Task: estimate the G₀W₀@r2SCAN result for Ti4CN3 (space group R-3m).
Answer: inelastic lifetime τ of 2 eV electrons in the G0W0 approximation 3.6 fs, G0W0 electron inelastic mean free path at 2 eV 0.8 nm, G0W0 electron inelastic mean free path at 5 eV 0.3 nm, τ$_{h}$ at 2 eV (G₀W₀) 10.8 fs and hole IMFP at 2 eV (G0W0) 6.1 nm

Task: estimate the G₀W₀@r2SCAN result for ZnTi$_{3}$N (space group Pm$\bar{3}$m, #221).
Answer: inelastic lifetime τ of 2 eV electrons in the G0W0 approximation 2.8 fs, G0W0 electron inelastic mean free path at 2 eV 0.5 nm, G0W0 electron inelastic mean free path at 5 eV 0.4 nm, τ$_{h}$ at 2 eV (G₀W₀) 4.6 fs and hole IMFP at 2 eV (G0W0) 1.3 nm

Q: What does G₀W₀@r2SCAN give for BeCu (space group Pm$\bar{3}$m, #221)?
A: The inelastic lifetime τ of 2 eV electrons in the G0W0 approximation is 12.7 fs, the G0W0 electron inelastic mean free path at 2 eV is 17.3 nm, the G0W0 electron inelastic mean free path at 5 eV is 3.9 nm, the τ$_{h}$ at 2 eV (G₀W₀) is 11.0 fs and the hole IMFP at 2 eV (G0W0) is 7.3 nm.

Task: estimate the G₀W₀@r2SCAN result for Sb$_{3}$Te$_{4}$ (space group R$\bar{3}$m, #166) (start: r²SCAN).
Answer: inelastic lifetime τ of 2 eV electrons in the G0W0 approximation 5.9 fs, G0W0 electron inelastic mean free path at 2 eV 4.8 nm, τ$_{h}$ at 2 eV (G₀W₀) 13.1 fs, hole IMFP at 2 eV (G0W0) 11.9 nm and G0W0 electron inelastic mean free path at 5 eV 2.7 nm

Task: estimate the G₀W₀@r2SCAN result for MgBe3 (space group Pm-3m) (start: r²SCAN).
Answer: inelastic lifetime τ of 2 eV electrons in the G0W0 approximation 7.7 fs, G0W0 electron inelastic mean free path at 2 eV 8.1 nm, τ$_{h}$ at 2 eV (G₀W₀) 7.3 fs, hole IMFP at 2 eV (G0W0) 8.7 nm and G0W0 electron inelastic mean free path at 5 eV 2.4 nm

Q: What does G₀W₀@r2SCAN give for Al$_{12}$Au$_{17}$ (space group I$\bar{4}$3m, #217) (start: r²SCAN)?
A: The inelastic lifetime τ of 2 eV electrons in the G0W0 approximation is 10.8 fs, the G0W0 electron inelastic mean free path at 2 eV is 5.3 nm, the τ$_{h}$ at 2 eV (G₀W₀) is 11.5 fs, the hole IMFP at 2 eV (G0W0) is 6.9 nm and the G0W0 electron inelastic mean free path at 5 eV is 1.7 nm.

Task: estimate the G₀W₀@r2SCAN result for ScCl (space group R$\bar{3}$m, #166).
Answer: inelastic lifetime τ of 2 eV electrons in the G0W0 approximation 1.8 fs, G0W0 electron inelastic mean free path at 2 eV 0.4 nm, G0W0 electron inelastic mean free path at 5 eV 0.3 nm, τ$_{h}$ at 2 eV (G₀W₀) 1.4 fs and hole IMFP at 2 eV (G0W0) 0.4 nm

Task: estimate the G₀W₀@r2SCAN result for AuGeTe (space group P213) (start: r²SCAN).
Answer: inelastic lifetime τ of 2 eV electrons in the G0W0 approximation 8.1 fs, G0W0 electron inelastic mean free path at 2 eV 3.1 nm, τ$_{h}$ at 2 eV (G₀W₀) 6.6 fs, hole IMFP at 2 eV (G0W0) 3.1 nm and G0W0 electron inelastic mean free path at 5 eV 1.23 nm

Task: estimate the G₀W₀@r2SCAN result for In$_{3}$Li$_{2}$Ge$_{3}$ (space group Imm2, #44) (start: r²SCAN).
Answer: inelastic lifetime τ of 2 eV electrons in the G0W0 approximation 24.2 fs, G0W0 electron inelastic mean free path at 2 eV 13.8 nm, τ$_{h}$ at 2 eV (G₀W₀) 3.1 fs, hole IMFP at 2 eV (G0W0) 1.7 nm and G0W0 electron inelastic mean free path at 5 eV 1.9 nm

Task: estimate the G₀W₀@r2SCAN result for Ta$_{2}$ScS$_{6}$ (space group P$\bar{3}$1m, #162).
Answer: inelastic lifetime τ of 2 eV electrons in the G0W0 approximation 1.8 fs, G0W0 electron inelastic mean free path at 2 eV 0.4 nm, G0W0 electron inelastic mean free path at 5 eV 0.4 nm, τ$_{h}$ at 2 eV (G₀W₀) 5.6 fs and hole IMFP at 2 eV (G0W0) 1.4 nm

Task: estimate the G₀W₀@r2SCAN result for Ga$_{6}$Co$_{5}$ (space group Immm, #71).
Answer: inelastic lifetime τ of 2 eV electrons in the G0W0 approximation 4.9 fs, G0W0 electron inelastic mean free path at 2 eV 3.8 nm, G0W0 electron inelastic mean free path at 5 eV 2.0 nm, τ$_{h}$ at 2 eV (G₀W₀) 3.0 fs and hole IMFP at 2 eV (G0W0) 0.2 nm

Task: estimate the G₀W₀@r2SCAN result for Ni$_{2}$SbTe (space group P$\bar{6}$m2, #187).
Answer: inelastic lifetime τ of 2 eV electrons in the G0W0 approximation 5.7 fs, G0W0 electron inelastic mean free path at 2 eV 4.7 nm, G0W0 electron inelastic mean free path at 5 eV 2.4 nm, τ$_{h}$ at 2 eV (G₀W₀) 4.0 fs and hole IMFP at 2 eV (G0W0) 0.5 nm